Within MACE-MPA-0 (machine-learned potential), TaV₈ (No. 139) (-0.75% biaxial strain in the (001) plane) is found to have a volume per atom of 13.8 Å^3/atom.
Ho3Cu3Sb4 (I-43d) (at 300 K) was studied in r2SCAN meta-GGA, where its cubic force at classical thermal amplitudes (% of harmonic) equals 18, its percentage of the inverse lifetime of heat-carrying phonons due to four-phonon collisions equals 4 and its percentage of lattice thermal conductivity from wave-like tunnelling equals 9.
Within r2SCAN+rVV10 shifted to the HSE06 gap, C₁₃H₇F₄N (No. 4) is found to have a n(0) of 1.84, an optical dielectric constant of 3.38, a refractive index at 589 nm of 1.94, a birefringence in the long-wavelength limit of 0.572, a Δn at 589 nm of 0.730 and a V-number of 9.7.
AgAlCuZn (No. 99) was studied in r2SCAN meta-GGA, where its volume per atom equals 14.2 Å^3/atom.
CsCuK₄O₂Se (No. 123) was studied in DFT (PBEsol) (remark: doubtful), where its ε∞ (isotropic average) equals 3.478 and its long-wavelength index of refraction (isotropic average) equals 1.865.
Within HSE06 hybrid DFT, As vacancy in Cu6Zn3As4S12 (R3) (site 9b at 0.16 0.12 1.0) (remark: further charges may be stable) is found to have a (1+/1-) transition level below the conduction band of 1.05 eV, a (2-/3-) triple acceptor level above the valence band of 1.60 eV and a (2-/3-) triple acceptor level below the conduction band of 0.03 eV.
S₅Sn₆Te₄ (No. 1) was studied in r2SCAN+rVV10, where its density equals 5.600 g cm⁻³, its mean nearest-neighbour distance equals 2.698 Å, its lattice constant a equals 6.944 Å, its b equals 6.997 Å, its c lattice constant equals 9.915 Å and its mean bond length at the Te site for 3-fold coordination equals 2.960 Å.
In experiments on MnMoO6Sr2 ((NH4)3FeF6 type, Fm-3m), the density is 5.516 g/cm³ (X-ray density). MnMoO₆Sr₂ (No. 87) was studied in r2SCAN+U, where its rigidity modulus equals 69.9 GPa, its E equals 182 GPa, its transverse contraction ratio equals 0.30, its density equals 5.67 g cm⁻³, its B equals 155 GPa and its universal anisotropy index (5G_V/GR + KV/KR − 6) equals 0.30.